First-principles data

Formula, Space group, Theory, Result
Nb-Co-Ni compound NbCo2Ni, R-3m, DFT-r2SCAN, magnetisation 0.23 T; spin polarisation at Fermi level -59 %
K2WF7, C2/c, r2SCAN+U, magnetisation 0.071 T
Fe5V(PO4)6, P1, r2SCAN+U, magnetisation 0.14 T
AsLaNRh, P4/nmm, DFT-r2SCAN, magnetisation 0.014 T; spin polarisation at Fermi level 26 %
Mn-Co compound MnCo, Pmm2, DFT-r2SCAN, magnetisation 1.57 T; spin polarisation at Fermi level -34 %
Mg2Co3Zn, R-3m, DFT-r2SCAN, magnetisation 0.59 T; spin polarisation at Fermi level -37 %
Mn3O24P6Sb2V, R3, r2SCAN+U, magnetisation 0.050 T
V2OF7, Pc, r2SCAN+U+rVV10, magnetisation 0.10 T
Hf-V-Mo compound Hf3V8Mo, R3m, DFT-r2SCAN, magnetisation 0.21 T; spin polarisation at Fermi level -32 %
Sc-Fe-Ir compound Sc2Fe3Ir, P63/mmc, DFT-r2SCAN, magnetisation 0.82 T; spin polarisation at Fermi level -10 %
Sr2Co(PO4)2, P21/c, r2SCAN+U, magnetisation 0.066 T
MnNa6Ni3O12Sb2, P2, r2SCAN+U, magnetisation 0.13 T